DFT results

[r2SCAN+rVV10] triclinic C18H14ClNO4 (P-1): electric field gradient Vzz at N = -6.28 ×10²¹ V/m², quadrupole asymmetry parameter for nitrogen = 0.10, size of the N NMR quadrupolar coupling CQ = 3.10 MHz, highest N NQR frequency = 2.40 MHz, electric field gradient Vzz at Cl = 32.7 ×10²¹ V/m², quadrupole asymmetry parameter for chlorine = 0.03
[r2SCAN+rVV10] rhombohedral ordered YTe0.5S0.5 (R3m): electric field gradient Vzz at Te = 6.10 ×10²¹ V/m², quadrupole asymmetry parameter for tellurium = 0.00, electric field gradient Vzz at S = -1.62 ×10²¹ V/m², quadrupole asymmetry parameter for sulfur = 0.00, size of the S NMR quadrupolar coupling CQ = 2.72 MHz, highest S NQR frequency = 1.36 MHz
[r2SCAN] rhombohedral Al3 B4 O12 Sn1 (R32): electric field gradient Vzz at Al = -0.29 ×10²¹ V/m², quadrupole asymmetry parameter for aluminum = 0.70, size of the Al NMR quadrupolar coupling CQ = 1.02 MHz, highest Al NQR frequency = 0.283 MHz, electric field gradient Vzz at Sn = -4.27 ×10²¹ V/m², quadrupole asymmetry parameter for tin = 0.00
[r2SCAN] Y2NiAlSi (Imm2): electric field gradient Vzz at Y = 2.08 ×10²¹ V/m², quadrupole asymmetry parameter for yttrium = 0.63, electric field gradient Vzz at Ni = 2.37 ×10²¹ V/m², quadrupole asymmetry parameter for nickel = 0.43, size of the Ni NMR quadrupolar coupling CQ = 9.26 MHz, highest Ni NQR frequency = 4.78 MHz